## CaCo2O4 (No. 88)
r2SCAN+U results
density of states effective mass for electrons: 4.6 m_0
N_c at 300 K: 2.5e+20 per cm³
splitting between the lowest CB and the next like-spin CB: 0.24 eV
hole mass: 5.4 m_0
density of states effective mass of holes: 12 m_0
effective density of states for holes at T = 300 K: 1e+21 per cm³

## Ba3In2O4S2 (No. 139)
r2SCAN meta-GGA results
density of states effective mass for electrons: 0.25 m_0
N_c at 300 K: 3.1e+18 per cm³
spacing of the two lowest CBs: 1.48 eV
hole mass: 0.98 m_0
density of states effective mass of holes: 3.9 m_0
effective density of states for holes at T = 300 K: 2e+20 per cm³

## C10H10N2O8 (No. 2)
r2SCAN+rVV10 results
density of states effective mass for electrons: 7.2 m_0
N_c at 300 K: 4.8e+20 per cm³
spacing of the two lowest CBs: 0.19 eV
hole mass: 9.3 m_0
density of states effective mass of holes: 14 m_0
effective density of states for holes at T = 300 K: 1.3e+21 per cm³

## RbYVBr6 (No. 163)
r2SCAN+U+rVV10 results
density of states effective mass for electrons: 9.7 m_0
N_c at 300 K: 7.6e+20 per cm³
splitting between the lowest CB and the next like-spin CB: 0.00 eV
energy distance to the bottom of the conduction band of opposite spin: 0.08 eV
hole mass: 48 m_0
density of states effective mass of holes: 17 m_0